{"formula": "Zr2NiAu3", "sg": "P4mm", "xc": "PBEsol+DMFT", "largest long-lived d-shell local moment in the paramagnetic state [Bohr magnetons]": 0.028, "largest instantaneous d-shell magnetic moment [Bohr magnetons]": 1.006, "mass enhancement factor": 1.048}